First-principles data

* CdF2 [P3m1]: HSE06+D3(BJ) conventional cell volume 124.2 Å³, number of atoms in the cell 9
* Mg2NbRhH4 [P4/mmm]: PBEsol conventional cell volume 78.64 Å³, number of formula units Z 1
* LuS2 [C2/m]: r²SCAN conventional cell volume (Z = 4) 259.3 Å³, volume per atom 21.61 Å³
* AgAu3Al [P21/c]: r²SCAN conventional cell volume (Z = 4) 356.2 Å³